r²SCAN+D3(BJ) predicts that AgH4WNS4 (I-4) has a formation energy of -0.48 eV/atom.
PBEsol+D3(BJ) predicts that CdMgSSe (P3m1) has a formation energy of -0.94 eV/atom.
SevenNet-0 (machine-learned potential) predicts that Mn5B2Ga (I4/mcm) has a formation energy of -0.26 eV/atom.
r²SCAN+rVV10 gives MgNb2RuSe6 (C2/m) a formation energy of -0.91 eV/atom.
r2SCAN meta-GGA predicts that NbRh6Ir2 (C2/m) has a formation energy of -0.23 eV/atom.
r2SCAN meta-GGA gives GdOs2GeSi (I4mm) a formation energy of -0.60 eV/atom.
r²SCAN+rVV10 predicts that Ba4As (Fdd2) has a formation energy of -0.63 eV/atom.
r2SCAN meta-GGA predicts that Ti5TaIr2 (P-4m2) has a formation energy of -0.61 eV/atom.
HSE06 hybrid DFT gives Ir2Ga3 (P-3m1) a formation energy of -0.49 eV/atom.
r2SCAN meta-GGA gives KCuUS3 (Cmcm) a formation energy of -1.50 eV/atom.
r2SCAN meta-GGA predicts that Au4InSi (P-1) has a formation energy of -0.10 eV/atom.
r²SCAN+rVV10 gives Tl3Mn2HfSe6 (C2/m) a formation energy of -0.88 eV/atom.